DFT results

Task: estimate the DFT-HSE06 result for CsLiO2Zn (P3m1, trigonal).
Answer: calculated direct band gap 3.489 eV

Task: estimate the DFT-r2SCAN result for Li4Be3(PO4)3Br (P-43n) (at 600 K).
Answer: phonon frequency at 50% of cumulative κ_lat (grain size 100 nm) 104 1/cm and phonon frequency at 90% of cumulative κ_lat (grain size 100 nm) 269 1/cm